Simulation summary

BiInS2 (R-3m, #166) was studied in r²SCAN+rVV10, where its volume of the unit cell (hexagonal axes, Z = 3) equals 304.3 Å³.
D022 Al3Ta was studied in r2SCAN meta-GGA, where its volume of the unit cell equals 125.1 Å³ and its number of atoms in the cell equals 8.
Zr2SbAs3S12 (Pm) was studied in r2SCAN meta-GGA, where its volume of the unit cell (Z = 1) equals 525.6 Å³.
Within HSE06 hybrid DFT, Ag8SF6 (R-3) is found to have a volume of the unit cell (hexagonal axes) of 752.5 Å³, a number of atoms in the cell of 45 and a volume per atom of 16.72 Å³.
CuErO2 (R-3m, #166) was studied in HSE06 hybrid DFT, where its volume of the unit cell (hexagonal axes) equals 178.9 Å³ and its number of atoms in the cell equals 12.
Within rev-vdW-DF2, InN2Sc (I-42d, #122) is found to have a volume of the unit cell of 244.4 Å³ and a number of atoms in the cell of 16.
Within GGA-PBEsol, Bi2Mg6NP (Fm-3m, #225) is found to have a volume of the unit cell (Z = 4) of 793.5 Å³.
CaH6Ru2 (Pnma, #62) was studied in r2SCAN meta-GGA, where its volume of the unit cell (Z = 4) equals 292.0 Å³.